DFT results

| Compound | Space group | System | Theory | Remark | Result |
|---|---|---|---|---|---|
| HfZrO4 | #7 | (Sr(Hf) + Mg(Hf)) complex, an ordered alloy | r²SCAN | - | metastable (-1/0) CTL above the VBM 0.33 eV; metastable (-4/-3) CTL above the VBM 1.09 eV |
| InGaZnO4 | #10 | (H(i) + v(Ga)) complex, an ordered alloy | HSE06 | the host may rearrange around v_Ga–H_i(+1); the host may rearrange around v_Ga–H_i(0) | metastable (0/+1) CTL above the VBM 1.41 eV; metastable (0/+1) CTL below the CBM 1.58 eV |
| hexagonal La2O3 | #164 | (O(i) + Ge(La)) complex | HSE06 | the host may rearrange around Ge_La–O_i(-3) | metastable (-3/-2) CTL above the VBM 2.76 eV; metastable (-3/-2) CTL below the CBM 2.55 eV |
| ZB InP | - | (H(i) + S(P)) complex | r²SCAN | - | metastable (+1/+2) CTL above the VBM 0.88 eV; metastable (0/+1) CTL above the VBM 0.20 eV |
| 2H-AlN | - | (N(i) + Si(Al)) complex | HSE06 | - | metastable (-1/0) CTL above the VBM 5.41 eV; metastable (-1/0) CTL below the CBM 0.19 eV |
| HfSiO4 | I41/amd | Ti on Hf's site next to a vacancy of Hf | r²SCAN | Ti_Hf–v_Hf(-4) may not be converged | metastable (-4/-3) CTL above the VBM 1.21 eV |
| 4H-SiC | - | (O(i) + O(i)) complex | r²SCAN | O_i–O_i(+2) can rearrange into a lower defect | metastable (+1/+2) CTL above the VBM 0.19 eV |
| rutile GeO2 | #136 | (v(O) + v(O)) complex | r²SCAN | - | metastable (+2/+3) CTL above the VBM -0.34 eV |
| sinoite (Si2N2O) | - | (H(i) + B(Si)) complex | r²SCAN | - | metastable (-1/0) CTL above the VBM 5.09 eV |
| β-Si3N4 | #176 | (Ge(Si) + C(N)) complex | r²SCAN | some electrons of C_N–Ge_Si(-3) may be the host's own | metastable (-3/-2) CTL above the VBM 3.77 eV |
| rutile TiO2 | - | (Ga(Ti) + Ga(Ti)) complex | HSE06 | sensitive to the host's soft mode; Ga_Ti–Ga_Ti can rearrange into a lower defect | metastable (-1/0) CTL above the VBM 0.46 eV; metastable (-1/0) CTL below the CBM 2.93 eV; metastable (-2/-1) CTL above the VBM 0.28 eV; metastable (-2/-1) CTL below the CBM 3.10 eV |